Computed values

According to GGA-PBE, HfZrTi2O8 [C222] has a conventional cell volume of 310.9 Å³ and a number of atoms in the cell of 24.
At the SevenNet-0 (machine-learned potential) level, CoFe [C2/m, #12] shows a conventional cell volume of 180.4 Å³, a number of formula units Z of 8 and a volume per atom of 11.28 Å³.
At the r²SCAN+rVV10 level, cadmium(II) sulfide (CdS) [Pmmn, #59] shows a conventional cell volume of 326.6 Å³, a number of atoms in the cell of 12 and a volume per atom of 27.22 Å³.
According to optB88-vdW, rock-salt rubidium iodide [Fm-3m, #225] has a conventional cell volume (8 atoms) of 390.9 Å³.
At the rVV10 level, InAl2S3 [C2/m, #12] shows a conventional cell volume of 578.8 Å³ and a number of formula units Z of 4.
According to HSEsol, Sr2ScBiO6 [Fm-3m, #225] has a conventional cell volume of 545.2 Å³ and a number of formula units Z of 4.
According to HSE06+D3, FeReF7 [P-1, #2] has a conventional cell volume of 247.9 Å³ and a number of atoms in the cell of 18.
According to r²SCAN+rVV10, La2NiGa3 [Pmm2, #25] has a conventional cell volume (Z = 1) of 133.6 Å³.